Computed values

rhombohedral AlGa₂Ni₄Gd in R-3m by DFT-r2SCAN (remark: another spin order may be lower) → total magnetic moment 7.16 μB/formula unit
orthorhombic FeZrP in Pnma by DFT-r2SCAN → total magnetic moment 0.00 μB per formula unit
trigonal Al₂TiScO₆ in P-3m1 by rSCAN (remark: another spin order may be lower) → magnetic moment 1.0 μB per formula unit
hexagonal Hf₁₂Hg₃Pb₂B₆Bi₅ in P-6m2 by r2SCAN+rVV10 → total spin moment 0.00 μB per formula unit
orthorhombic Ti₇MnSr₆Ba₂O₂₂ in Cmm2 by r2SCAN+U → total magnetic moment 0.00 μB/formula unit
SrI2 in I4/m by r2SCAN+rVV10 → magnetic moment per formula unit 0.00 μB
triclinic Al₁₁O₁₅N in P1 by r2SCAN+rVV10 → net magnetic moment 0.00 μB/formula unit
hexagonal Ga₂ZnMg₃Tm₃ in P-62m by DFT-r2SCAN (remark: 4f moments left out) → total spin moment per formula unit 0.00 μB
SnO in Pmn21 by r2SCAN+rVV10 → magnetic moment 0.00 μB per formula unit
cubic NiMg₃O₄ in Pm-3m by r2SCAN+U → total spin moment per formula unit 0.00 μB
rhombohedral Ag₃Rb₂CsSb₂ in R3m by DFT-r2SCAN → net magnetic moment per f.u. 0.00 Bohr magnetons
tetragonal Mo₂LuLiO₈ in I-4 by DFT-HSE06 → magnetic moment 0.00 μB per formula unit
tetragonal CaLi₂As₂ in I4/mmm by r2SCANh → total magnetic moment 0.00 μB/formula unit
orthorhombic MgSr₃GeP₄ in P2₁2₁2₁ by DFT-r2SCAN → magnetic moment 0.00 μB/formula unit
CaZn2Ge2 in I4/mmm by DFT-PBEsol → total spin moment 0.00 μB per formula unit
orthorhombic InMn₂AsO₆ in Cmcm by DFT-r2SCAN → magnetic moment 0.00 μB/formula unit
tetragonal Mg₂LiNTe in P4/mmm by DFT-PBE → net moment 0.00 μB/formula unit
Sr3LaMn2O8 in Amm2 by DFT-r2SCAN (remark: the magnetic order is undecided) → total magnetic moment per formula unit 7.0 μB
cubic Zn₃Au₄Mg in Im-3m by DFT-r2SCAN → net magnetic moment 0.00 μB per formula unit
ZnTiN2 in Cc by r2SCAN+rVV10 → net magnetic moment 0.00 μB/formula unit
orthorhombic Zn₆Ti₅Mg in Immm by DFT-r2SCAN → total spin moment per formula unit 0.00 μB
trigonal Cr₂AuSbO₄ in P3 by r2SCAN+U+rVV10 → magnetic moment 0.00 μB per formula unit
4H-barium ruthenate in P6₃/mmc by DFT-r2SCAN → total spin moment 0.00 μB/formula unit
tetragonal PtPd₂Zr₆ in I4/mcm by DFT-r2SCAN → net moment per formula unit 0.00 μB